First-principles data

Sc2NiCuC (space group P4/mmm); r2SCAN (remark: metallic, and in good metals electrons carry most of the heat); bulk-to-shear modulus ratio 2.02; longitudinal acoustic velocity 6.54 km s⁻¹; S-wave velocity VS 3.57 km s⁻¹; mean sound velocity vm 3.98 km s⁻¹; Debye temperature θD 483 K; κph,min 1.3 W/m·K
AlIn₃Ba₃ (space group C2/m, no. 12); r2SCAN (remark: metallic, and in good metals electrons carry most of the heat); bulk-to-shear modulus ratio 1.86; longitudinal acoustic velocity 3.02 km s⁻¹; S-wave velocity VS 1.69 km s⁻¹; mean sound velocity vm 1.88 km s⁻¹; Debye temperature θD 169 K; κph,min 0.32 W/m·K
Ag₂YLa₆ (space group C2/m, no. 12); r2SCAN (remark: metallic, and in good metals electrons carry most of the heat); bulk-to-shear modulus ratio 2.05; longitudinal acoustic velocity 2.94 km s⁻¹; S-wave velocity VS 1.60 km s⁻¹; mean sound velocity vm 1.79 km s⁻¹; Debye temperature θD 166 K; κph,min 0.33 W/m·K
Pd₃Y₂Ca (space group P4/mmm, no. 123); r2SCAN (remark: metallic, and in good metals electrons carry most of the heat); bulk-to-shear modulus ratio 2.44; longitudinal acoustic velocity 4.10 km s⁻¹; S-wave velocity VS 2.11 km s⁻¹; mean sound velocity vm 2.36 km s⁻¹; Debye temperature θD 253 K; κph,min 0.60 W/m·K